[PET-MAD-S 1.6 (machine-learned potential)] MgZnO2 in #26: unit-cell volume (8 atoms) = 94.45 Å³
[PET-MAD-S 1.6 (machine-learned potential)] Na2HCl in R-3m: conventional cell volume (hexagonal axes) = 222.0 Å³, number of formula units Z = 3
[PET-MAD-S 1.6 (machine-learned potential)] Cu3TaSe2Te2 in #35: unit cell volume (Z = 2) = 394.6 Å³, volume per atom = 24.66 Å³
[DFT (r2SCAN)] Na3InO3 in #14: unit cell volume (28 atoms) = 418.6 Å³
[DFT (r2SCAN)] ZrTiGe2O8 in #71: conventional cell volume = 253.2 Å³, number of formula units Z = 2
[DFT (r2SCAN)] Ti4O3N2 in C2: volume of the unit cell = 1091 Å³, number of formula units Z = 12
[SOGGA] Hg3ZnSe2Te2 in #25: cell volume = 236.4 Å³, number of formula units Z = 1
[DFT (r2SCAN)] MnP-type nickel monosilicide: cell volume V (Z = 4) = 95.12 Å³
[SevenNet-l3i5 (machine-learned potential)] HfZr2TiS4O4 in C2: unit cell volume (24 atoms) = 439.5 Å³
[PET-OMAD-S+D3(BJ) (machine-learned potential)] WMo3SSe7 in #156: cell volume = 220.7 Å³, number of formula units Z = 1
[optB86b-vdW] BaPbAu4S4 in #5: cell volume = 510.4 Å³, number of atoms in the cell = 20, volume per atom = 25.52 Å³
[PET-OMat-S (machine-learned potential)] Cs4HfGeCl12 in R-3m: unit-cell volume (hexagonal axes) = 1822 Å³, number of atoms in the cell = 54